DFT results

Cd₅SSeTe₃ (R3m) was studied in PET-OMAD-S (machine-learned potential), where its volume of the unit cell (hexagonal axes) equals 929.1 Å³, its number of formula units Z equals 3 and its volume per atom equals 30.97 Å³. Within DFT (PBE), Li2ZnNbO4 (P-6m2) is found to have a volume of the unit cell (Z = 1) of 90.59 Å³. Within r²SCAN+rVV10, Cd₄Se₃Te (R3̄m) is found to have a volume of the conventional unit cell (hexagonal axes, 24 atoms) of 571.6 Å³. Ca₂TlNaCl₆ (R3) was studied in r²SCAN+rVV10, where its volume of the conventional unit cell (hexagonal axes, 30 atoms) equals 834.6 Å³. Sn₂La (Cmmm) was studied in PBE+D3(BJ), where its unit cell volume (12 atoms) equals 346.0 Å³. AlCuBr₄ (I4̄) was studied in r2SCAN meta-GGA, where its volume of the unit cell equals 354.2 Å³ and its number of atoms in the cell equals 12. PtTiZrHfS₈ (P2/m) was studied in rev-vdW-DF2, where its unit cell volume equals 245.6 Å³ and its number of atoms in the cell equals 12. Within r²SCAN+U, Fe₂AgOF₅ (Pmma) is found to have a volume of the conventional unit cell of 229.9 Å³ and a number of formula units Z of 2.